formula & symmetry & method & result \\
\hline
monoclinic lanthanum manganese silicide (LaMn10Si2) & C2 & r²SCAN & field gradient Vzz (La) 5.19 ×10²¹ V/m²; field gradient's asymmetry (La) 0.62; quadrupole coupling size (La) 25.9 MHz; highest NQR line (La) 5.32 MHz; field gradient Vzz (Si) -2.24 ×10²¹ V/m²; field gradient's asymmetry (Si) 0.94 \\
hexagonal Mg-Pd-Au-In compound Mg3Pd2AuIn3 & P-62m & r²SCAN & field gradient Vzz (Mg) -1.08 ×10²¹ V/m²; field gradient's asymmetry (Mg) 0.58; quadrupole coupling size (Mg) 5.21 MHz; highest NQR line (Mg) 1.48 MHz; field gradient Vzz (Pd) 0.25 ×10²¹ V/m²; field gradient's asymmetry (Pd) 0.00 \\
monoclinic CuP3O8 & C2/m & r²SCAN & field gradient Vzz (Cu) -8.14 ×10²¹ V/m²; field gradient's asymmetry (Cu) 0.14; quadrupole coupling size (Cu) 43.3 MHz; highest NQR line (Cu) 21.7 MHz \\
tetragonal lanthanum nickel indium silicide (La2Ni3InSi4) & P-4m2 & r²SCAN & field gradient Vzz (La) 6.54 ×10²¹ V/m²; field gradient's asymmetry (La) 0.58; quadrupole coupling size (La) 32.6 MHz; highest NQR line (La) 6.74 MHz; field gradient Vzz (In) -5.89 ×10²¹ V/m²; field gradient's asymmetry (In) 0.00 \\
Pt3CuSn & C2/c & r²SCAN & field gradient Vzz (Cu) 2.11 ×10²¹ V/m²; field gradient's asymmetry (Cu) 0.86; quadrupole coupling size (Cu) 11.2 MHz; highest NQR line (Cu) 6.26 MHz; field gradient Vzz (Sn) -6.49 ×10²¹ V/m²; field gradient's asymmetry (Sn) 0.39 \\
tetragonal Ca-La-Mg-Ir compound CaLa2MgIr & P4/mmm & r²SCAN & field gradient Vzz (Mg) -4.09 ×10²¹ V/m²; field gradient's asymmetry (Mg) 0.00; quadrupole coupling size (Mg) 19.7 MHz; highest NQR line (Mg) 5.90 MHz \\
tetragonal niobium oxide (NbO2) & I4_1/amd & r²SCAN & field gradient Vzz (Nb) 7.47 ×10²¹ V/m²; field gradient's asymmetry (Nb) 0.00; quadrupole coupling size (Nb) 57.8 MHz; highest NQR line (Nb) 9.63 MHz; field gradient Vzz (O) 3.46 ×10²¹ V/m²; field gradient's asymmetry (O) 0.99 \\
tetragonal strontium yttrium rhodium antimonide (Sr2YRh4Sb3) & P-4m2 & r²SCAN & field gradient Vzz (Sr) 2.73 ×10²¹ V/m²; field gradient's asymmetry (Sr) 0.12; quadrupole coupling size (Sr) 20.2 MHz; highest NQR line (Sr) 3.36 MHz; field gradient Vzz (Y) 8.74 ×10²¹ V/m²; field gradient's asymmetry (Y) 0.00 \\
tetragonal strontium palladium telluride (SrPd3Te) & I4mm & r²SCAN & field gradient Vzz (Sr) -0.68 ×10²¹ V/m²; field gradient's asymmetry (Sr) 0.00; quadrupole coupling size (Sr) 5.01 MHz; highest NQR line (Sr) 0.834 MHz; field gradient Vzz (Te) 11.3 ×10²¹ V/m²; field gradient's asymmetry (Te) 0.00 \\
monoclinic CuBF4 & P2_1/c & r²SCAN & field gradient Vzz (Cu) 3.64 ×10²¹ V/m²; field gradient's asymmetry (Cu) 0.36; quadrupole coupling size (Cu) 19.4 MHz; highest NQR line (Cu) 9.89 MHz; field gradient Vzz (B) -0.50 ×10²¹ V/m²; field gradient's asymmetry (B) 0.80 \\
orthorhombic Ca-Ir-In-Ga compound CaIrIn3Ga & Pmma & r²SCAN & field gradient Vzz (Ca) -2.23 ×10²¹ V/m²; field gradient's asymmetry (Ca) 0.91; quadrupole coupling size (Ca) 2.20 MHz; highest NQR line (Ca) 0.430 MHz; field gradient Vzz (Ga) 6.92 ×10²¹ V/m²; field gradient's asymmetry (Ga) 0.51 \\
tetragonal calcium iridium tin silicide (Ca2Ir5SnSi2) & P4/mbm & r²SCAN & field gradient Vzz (Ca) -1.55 ×10²¹ V/m²; field gradient's asymmetry (Ca) 0.03; quadrupole coupling size (Ca) 1.53 MHz; highest NQR line (Ca) 0.327 MHz; field gradient Vzz (Sn) 9.04 ×10²¹ V/m²; field gradient's asymmetry (Sn) 0.00 \\